| formula | method | result |
|---|---|---|
| 4 nm layer of Ga17In19N36:C | HSE06 with charge correction, with the valence edge from PBE+U shifted to HSE06 | level above the valence edge 0.9032 eV |
| Ba–O complex in 4-nm-thick Al1Ga17In18N36 | HSE06 with charge correction, with the valence edge from PBE+U shifted to HSE06 | level above the valence edge 0.7113 eV |
| Ba in 600 nm of Ga18In18N36, doped to 1e17 cm⁻³ | VASP (PBE+U) | level above the valence edge 1.042 eV; log10 of the SRH lifetime -8.85 s; open-circuit voltage 1.13 V; log10 of the dark current -13.5 A/cm² |
| Cd center in AlN | VASP (PBE+U) | level above the valence edge 1.086 eV; barrier to hole capture 0.351 eV; log10 of the hole capture coefficient -8.21 cm³/s; DLTS peak temperature 547 K |
| Ba in 10 nm of Ga19In17N36 | VASP (PBE+U) | level above the valence edge 1.001 eV; barrier to electron capture 0.0331 eV; log10 of the SRH lifetime -9.88 s; log10 of the internal quantum efficiency at 10 A/cm² -2.48 % |
| Sr center in Al30Ga6N36 | HSE06 with charge correction, and PBE+U band edges corrected to HSE06 | level above the valence edge 1.486 eV |
| C center in Al1Ga35N36 | VASP (PBE+U) | level above the valence edge 0.9013 eV; barrier to hole capture 0.224 eV; log10 of the hole capture coefficient -6.94 cm³/s; DLTS peak temperature 414 K |
| Sr impurity in 400-nm-thick Ga20In16N36 with a doping concentration of 3 × 10¹⁶ cm⁻³ | VASP (PBE+U) | level above the valence edge 0.7507 eV; open-circuit voltage 1.28 V; solar efficiency 9.46 % |
| C center in Al23Ga7In6N36 | VASP (PBE+U) | level above the valence edge 1.308 eV; log10 of the hole capture coefficient -9.88 cm³/s; DLTS peak temperature 676 K; radiative electron capture coefficient 0.287 10⁻¹³ cm³/s |
| Ba–O in Al11Ga25N36 | VASP (PBE+U) | level above the valence edge 0.9503 eV; DLTS peak temperature 467 K; luminescence energy 2.45 eV; radiative electron capture coefficient 1.59 10⁻¹³ cm³/s |
| Ba–O in 400 nm of Ga18In18N36, doped to 1e17 cm⁻³ | VASP (PBE+U) | level above the valence edge 0.6068 eV; open-circuit voltage 1.14 V; log10 of the dark current -17.1 A/cm² |
| Li–O complex in 10-nm-thick Ga28In8N36 | VASP (HSE06 on PBE+U geometries) | level above the valence edge 0.7853 eV; log10 of the SRH lifetime -5.94 s |
| C in Al11Ga25N36 | VASP (PBE+U) | level above the valence edge 1.098 eV; DLTS peak temperature 511 K; luminescence energy 2.39 eV; radiative electron capture coefficient 0.422 10⁻¹³ cm³/s |
| 6 nm layer of Ga24In12N36:Ba | VASP (PBE+U) | level above the valence edge 0.9872 eV; barrier to electron capture 0.228 eV; log10 of the SRH lifetime -7.19 s; internal quantum efficiency at 1000 A/cm² 45.0 % |
| Mg center in Al10Ga26N36 | VASP (PBE) | level above the valence edge 0.1994 eV; barrier to hole capture 0.0726 eV; DLTS peak temperature 93.4 K; radiative electron capture coefficient 3.45 10⁻¹³ cm³/s |
| Ca in 600 nm of Ga21In15N36, doped to 1e17 cm⁻³ | VASP (PBE+U) | level above the valence edge 0.4558 eV; solar efficiency 19.6 % |
| Sr in Al12Ga24N36 | VASP (PBE+U) | level above the valence edge 1.154 eV; barrier to hole capture 0.278 eV; DLTS peak temperature 591 K; radiative electron capture coefficient 0.0871 10⁻¹³ cm³/s |
| carbon–silicon complex in Al18Ga18N36 | VASP (HSE06 on PBE+U geometries) | level above the valence edge 0.6382 eV; barrier to hole capture 0.00842 eV; DLTS peak temperature 307 K; radiative electron capture coefficient 2.47 10⁻¹³ cm³/s |
| Be–P in Al8Ga28N36 | HSE06 with charge correction, and PBE+U band edges corrected to HSE06 | level above the valence edge 1.268 eV; luminescence energy 2.00 eV |
| Li–O complex in 30-nm-thick Al4Ga14In18N36 | VASP (PBE+U) | level above the valence edge 0.7538 eV; barrier to electron capture 0.0959 eV; log10 of the SRH lifetime -8.61 s |
| As center in Al16Ga20N36 | VASP (PBE+U) | level above the valence edge 0.4240 eV; barrier to hole capture 0.0212 eV; log10 of the hole capture coefficient -6.27 cm³/s; DLTS peak temperature 199 K |
| Sr center in GaN | VASP (HSE06 on PBE+U geometries) | level above the valence edge 1.078 eV; barrier to hole capture 0.207 eV; log10 of the hole capture coefficient -7.83 cm³/s; radiative electron capture coefficient 0.0958 10⁻¹³ cm³/s |
| carbon–germanium complex in GaN | VASP (HSE06 on PBE+U geometries) | level above the valence edge 0.3377 eV; barrier to hole capture 0.000737 eV; log10 of the hole capture coefficient -6.35 cm³/s; luminescence energy 2.57 eV |
| Mg center in Al15Ga18In3N36 | VASP (PBE+U) | level above the valence edge 0.3726 eV; log10 of the hole capture coefficient -4.90 cm³/s; luminescence energy 2.86 eV; radiative electron capture coefficient 0.445 10⁻¹³ cm³/s |
| Sr–O complex in 6-nm-thick Ga22In14N36 | VASP (HSE06 on PBE+U geometries) | level above the valence edge 0.3672 eV; barrier to electron capture 0.651 eV; log10 of the SRH lifetime -4.62 s; log10 of the internal quantum efficiency at 10 A/cm² 1.89 % |
| Mg center in Al10Ga20In6N36 | VASP (HSE06 on PBE+U geometries) | level above the valence edge 0.1943 eV; log10 of the hole capture coefficient -5.35 cm³/s; luminescence energy 2.36 eV; radiative electron capture coefficient 0.516 10⁻¹³ cm³/s |
| lithium–oxygen complex in GaN | VASP (PBE+U) | level above the valence edge 0.8984 eV; barrier to hole capture 0.0778 eV; log10 of the hole capture coefficient -5.42 cm³/s; DLTS peak temperature 369 K |
| zinc–arsenic complex in Ga30In6N36 | VASP (PBE+U) | level above the valence edge 0.7849 eV; log10 of the hole capture coefficient -10.4 cm³/s; DLTS peak temperature 443 K; radiative electron capture coefficient 0.693 10⁻¹³ cm³/s |
| Na–O complex in 30-nm-thick Ga20In16N36 | VASP (PBE+U) | level above the valence edge 0.8441 eV; barrier to electron capture 0.177 eV; log10 of the SRH lifetime -7.52 s |
| C center in Al17Ga19N36 | VASP (PBE+U) | level above the valence edge 1.218 eV; barrier to hole capture 0.417 eV; DLTS peak temperature 588 K; luminescence energy 2.57 eV |